DFT results

compound & symmetry & functional & result \\
\hline
TaHfB$_4$ & P6/mmm, #191 & r²SCAN & unit cell volume 56.82 Å³; number of atoms in the cell 6; volume per atom 9.470 Å³ \\
In$_3$ScTe$_6$ & R3, #146 & GGA-PBEsol & unit cell volume (hexagonal axes) 941.4 Å³; number of formula units Z 3 \\
PtRb$_2$Te & Cmcm, #63 & r²SCAN & unit cell volume (Z = 4) 593.0 Å³ \\
Ni$_4$ScMg & F$\bar{4}$3m, #216 & r²SCAN & volume of the unit cell 312.5 Å³; number of formula units Z 4 \\
CoYSi & P4/nmm, #129 & optPBE-vdW & volume of the unit cell 105.3 Å³; number of atoms in the cell 6; volume per atom 17.56 Å³ \\
LuF3 & P-3c1 & PET-MAD-S 1.6+D3(BJ) (machine-learned potential) & unit cell volume 258.6 Å³; number of atoms in the cell 24; volume per atom 10.78 Å³ \\
W$_5$V$_3$ & P4/mmm, #123 & r²SCAN & unit cell volume (8 atoms) 118.4 Å³ \\
PdCo$_3$GeSi$_3$ & R3, #146 & GGA-PBE & unit cell volume (hexagonal axes) 291.2 Å³; number of atoms in the cell 24 \\